r²SCAN gives Zr3RhAl3 (Cmcm) a permittivity at 633 nm (ε1) of -0.05 and a permittivity at 633 nm (ε2) of 18.
r²SCAN+rVV10 gives a film of Cmcm YGe3 (010) on F-43m CdS (110) a shortest distance across of 2.62 Å and an interface dipole of -2.07 eV.
r²SCAN gives InHf4N (P2/m) a quadrupole coupling size (N) of 0.947 MHz and a highest NQR line (N) of 0.788 MHz.
r²SCAN predicts that CuHoAs2 (P4/nmm) has an electrons per atom (filled shells, Ho 5d) of 2.2, an electrons per atom (filled shells, Cu 3d) of 9.7, a band centre from the Fermi level (filled shells, Cu 3d) of -3.04 eV, an electrons per atom (filled shells, As 4s) of 1.6, a band centre from the Fermi level (filled shells, As 4s) of -11.12 eV and an electrons per atom (filled shells, As 4p) of 3.7.
r²SCAN+rVV10 with HSE06 band edges gives a missing Se atom in AlYBa2Se5 (P-1) (Wyckoff position 2i (0.01, 0.76, 0.51), at the chemical potential limit that most favours the defect) (remark: further charges may be stable) a formation energy with Fermi level at valence band top (charge +2) of -1.38 eV, a formation energy with Fermi level at valence band top (charge +1) of -0.10 eV and a formation energy with Fermi level at valence band top (charge 0) of 1.31 eV.
r²SCAN gives the (100) surface of GaAlP2 (P-4m2) (ending in AlP over GaP and, on the other side, ending in GaP over AlP) a mean surface energy of 0.98 J/m², an empty surface states below conduction bottom of 0.46 eV and a mean tensile surface stress averaged over directions of 0.6 N/m.
r²SCAN gives ZnGeO3 (Pnma) a rms displacement at 298 K (O, a) of 0.072 Å, a rms displacement at 298 K (O, b) of 0.075 Å and a rms displacement at 298 K (O, c) of 0.069 Å.
r²SCAN gives BiCuO4 (Cmmm) (-0.5% biaxial strain in the (001) plane) a volume of 12 Å³/atom.
r²SCAN gives Nb3SeS3 (P63/m) a permittivity at 633 nm (ε1) of 10 and a permittivity at 633 nm (ε2) of 9.1.
r²SCAN+rVV10 predicts that NpAgNaSe3 (Cmcm) has an electron mass (along a) of 2.4 m_e, an electron mass (along c) of 2.4 m_e and an electron mass (along b) of 7.0 m_e.
r²SCAN+rVV10 predicts that I4/mcm CuAl2(101) on Pnma CuSbS2(001) (remark: this method failed a lab check: work of separation) has a work of separation of 1.23 J/m².
r²SCAN+rVV10 predicts that NpZnCsTe3 (Cmcm) has a quadrupole coupling size (Zn) of 9.40 MHz and a highest NQR line (Zn) of 2.72 MHz.